Computed values

According to r2SCAN+rVV10 shifted to the HSE06 gap, hexagonal K2NaSb (space group P6_3/mmc) has a theoretical onset energy in excess of the band gap Eg of 0.18 eV, a direct absorption onset at α = 10 μm⁻¹ of 2.08 eV, an α_dir(589 nm) of 12 per μm and a theoretical maximum power conversion efficiency of a 0.5 μm thick solar cell from direct absorption of 26.4 %.
According to r2SCAN shifted to the HSE06 gap, monoclinic SrPdIO6 (space group C2) has a theoretical onset energy in excess of the band gap Eg of 0.08 eV, a direct absorption onset at α = 10 μm⁻¹ of 2.53 eV, an α_dir(589 nm) of 0.00 per μm and a theoretical maximum power conversion efficiency of a 0.5 μm thick solar cell from direct absorption of 9.7 %.
According to r2SCAN+rVV10 shifted to the HSE06 gap, orthorhombic KTl2Sn2Br7 (space group Imm2) has a theoretical onset energy in excess of the band gap Eg of 0.01 eV, a direct absorption onset at α = 10 μm⁻¹ of 2.46 eV, an α_dir(589 nm) of 0.00 per μm and a theoretical maximum power conversion efficiency of a 0.5 μm thick solar cell from direct absorption of 17.1 %.
At the r2SCAN+U shifted to the HSE06 gap level, monoclinic BaYCr2O8 (space group C2) shows a theoretical onset energy in excess of the band gap Eg of 0.04 eV, a direct absorption onset at α = 10 μm⁻¹ of 1.83 eV, an α_dir(589 nm) of 13 per μm and a theoretical maximum power conversion efficiency of a 0.5 μm thick solar cell from direct absorption of 17.2 %.
At the r2SCAN+rVV10 shifted to the HSE06 gap level, orthorhombic RbKAs2P (space group Fmmm) shows a theoretical onset energy in excess of the band gap Eg of 0.44 eV, a direct absorption onset at α = 10 μm⁻¹ of 1.56 eV and a theoretical maximum power conversion efficiency of a 0.5 μm thick solar cell from direct absorption of 20.9 %.
According to r2SCAN shifted to the HSE06 gap + spin-orbit coupling, Tl3TaSe3S (space group R3m) has a theoretical onset energy in excess of the band gap Eg of 0.23 eV, a direct absorption onset at α = 10 μm⁻¹ of 2.85 eV, an α_dir(589 nm) of 0.00 per μm and a theoretical maximum power conversion efficiency of a 0.5 μm thick solar cell from direct absorption of 11.8 %.
At the r2SCAN+U shifted to the HSE06 gap level, monoclinic Ba3Mn2NbO9 (space group C2/m) shows a theoretical onset energy in excess of the band gap Eg of 0.08 eV, a direct absorption onset at α = 10 μm⁻¹ of 1.91 eV and a theoretical maximum power conversion efficiency of a 0.5 μm thick solar cell from direct absorption of 25.3 %.
According to r2SCAN shifted to the HSE06 gap, Gd6OsO12 (space group R-3) has a theoretical onset energy in excess of the band gap Eg of 0.03 eV, a direct absorption onset at α = 10 μm⁻¹ of 1.63 eV, an α_dir(589 nm) of 0.00 per μm and a theoretical maximum power conversion efficiency of a 0.5 μm thick solar cell from direct absorption of 21.9 %.
At the r2SCAN+U shifted to the HSE06 gap level, rhombohedral Co3TeO6 (space group R3) shows a theoretical onset energy in excess of the band gap Eg of 0.64 eV, a direct absorption onset at α = 10 μm⁻¹ of 4.28 eV, an α_dir(589 nm) of 0.00 per μm and a theoretical maximum power conversion efficiency of a 0.5 μm thick solar cell from direct absorption of 2.7 %.
At the r2SCAN+rVV10 shifted to the HSE06 gap level, orthorhombic CaBi2Se4 (space group Cmcm) shows a theoretical onset energy in excess of the band gap Eg of 0.24 eV, a direct absorption onset at α = 10 μm⁻¹ of 2.08 eV, an α_dir(589 nm) of 12 per μm and a theoretical maximum power conversion efficiency of a 0.5 μm thick solar cell from direct absorption of 26.6 %.
At the r2SCAN+rVV10 shifted to the HSE06 gap level, CsNdTe2 (space group R-3m) (remark: 4f levels left out) shows a theoretical onset energy in excess of the band gap Eg of 0.75 eV, a direct absorption onset at α = 10 μm⁻¹ of 2.73 eV, an α_dir(589 nm) of 0.00 per μm and a theoretical maximum power conversion efficiency of a 0.5 μm thick solar cell from direct absorption of 6.7 %.
According to r2SCAN+rVV10 shifted to the HSE06 gap, rhombohedral BaCeP2 (space group R-3m) has a theoretical onset energy in excess of the band gap Eg of 0.21 eV, a direct absorption onset at α = 10 μm⁻¹ of 1.29 eV, an α_dir(589 nm) of 53 per μm and a theoretical maximum power conversion efficiency of a 0.5 μm thick solar cell from direct absorption of 25.9 %.
According to r2SCAN+rVV10 shifted to the HSE06 gap, orthorhombic RbAuPuSe3 (space group Cmcm) has a theoretical onset energy in excess of the band gap Eg of 0.38 eV, a direct absorption onset at α = 10 μm⁻¹ of 1.36 eV and a theoretical maximum power conversion efficiency of a 0.5 μm thick solar cell from direct absorption of 12.4 %.
According to r2SCAN+rVV10 shifted to the HSE06 gap, KCeTeBr2 (space group Cmcm) has a theoretical onset energy in excess of the band gap Eg of 1.11 eV, a direct absorption onset at α = 10 μm⁻¹ of 3.63 eV, an α_dir(589 nm) of 0.053 per μm and a theoretical maximum power conversion efficiency of a 0.5 μm thick solar cell from direct absorption of 4.7 %.
According to r2SCAN+rVV10 shifted to the HSE06 gap, UNpBr6 (space group C2/m) has a theoretical onset energy in excess of the band gap Eg of 0.03 eV, a direct absorption onset at α = 10 μm⁻¹ of 3.22 eV, an α_dir(589 nm) of 0.00 per μm and a theoretical maximum power conversion efficiency of a 0.5 μm thick solar cell from direct absorption of 9.1 %.
At the r2SCAN shifted to the HSE06 gap level, trigonal CdRu2O6 (space group P-31m) shows a theoretical onset energy in excess of the band gap Eg of 0.01 eV, a direct absorption onset at α = 10 μm⁻¹ of 2.33 eV, an α_dir(589 nm) of 4.7 per μm and a theoretical maximum power conversion efficiency of a 0.5 μm thick solar cell from direct absorption of 25.3 %.
At the r2SCAN shifted to the HSE06 gap level, CuAl5Se8 (space group C2) shows a theoretical onset energy in excess of the band gap Eg of 0.39 eV, a direct absorption onset at α = 10 μm⁻¹ of 3.74 eV, an α_dir(589 nm) of 0.00 per μm and a theoretical maximum power conversion efficiency of a 0.5 μm thick solar cell from direct absorption of 9.2 %.
At the r2SCAN shifted to the HSE06 gap level, FeBeSi (space group I4mm) shows a theoretical onset energy in excess of the band gap Eg of 0.57 eV, a direct absorption onset at α = 10 μm⁻¹ of 2.46 eV, an α_dir(589 nm) of 1.2 per μm and a theoretical maximum power conversion efficiency of a 0.5 μm thick solar cell from direct absorption of 13.7 %.
At the r2SCAN+rVV10 shifted to the HSE06 gap level, monoclinic RbSnP2S7 (space group C2) shows a theoretical onset energy in excess of the band gap Eg of 0.20 eV, a direct absorption onset at α = 10 μm⁻¹ of 0.71 eV, an α_dir(589 nm) of 1.6 per μm and a theoretical maximum power conversion efficiency of a 0.5 μm thick solar cell from direct absorption of 4.7 %.
According to r2SCAN+rVV10 shifted to the HSE06 gap, K3AgSn3Se8 (space group P4/nbm) has a theoretical onset energy in excess of the band gap Eg of 0.26 eV, a direct absorption onset at α = 10 μm⁻¹ of 2.48 eV, an α_dir(589 nm) of 0.11 per μm and a theoretical maximum power conversion efficiency of a 0.5 μm thick solar cell from direct absorption of 15.0 %.
At the r2SCAN+rVV10 shifted to the HSE06 gap level, tetragonal Rb2SnI2Br2 (space group I4/mmm) shows a theoretical onset energy in excess of the band gap Eg of 0.00 eV, a direct absorption onset at α = 10 μm⁻¹ of 2.35 eV, an α_dir(589 nm) of 9.3 per μm and a theoretical maximum power conversion efficiency of a 0.5 μm thick solar cell from direct absorption of 32.7 %.
At the r2SCAN+U+rVV10 shifted to the HSE06 gap level, Na2MnCl5 (space group Cmcm) shows a theoretical onset energy in excess of the band gap Eg of 0.29 eV, a direct absorption onset at α = 10 μm⁻¹ of 2.86 eV, an α_dir(589 nm) of 0.00 per μm and a theoretical maximum power conversion efficiency of a 0.5 μm thick solar cell from direct absorption of 9.8 %.
At the r2SCAN shifted to the HSE06 gap + spin-orbit coupling level, Zr2Ir2BiAs (space group Pm) shows a theoretical onset energy in excess of the band gap Eg of 0.00 eV, a direct absorption onset at α = 10 μm⁻¹ of 2.05 eV, an α_dir(589 nm) of 11 per μm and a theoretical maximum power conversion efficiency of a 0.5 μm thick solar cell from direct absorption of 21.0 %.
At the r2SCAN+rVV10 shifted to the HSE06 gap level, monoclinic Cs6InAs3 (space group P2_1/m) shows a theoretical onset energy in excess of the band gap Eg of 0.20 eV, a direct absorption onset at α = 10 μm⁻¹ of 1.93 eV, an α_dir(589 nm) of 13 per μm and a theoretical maximum power conversion efficiency of a 0.5 μm thick solar cell from direct absorption of 27.8 %.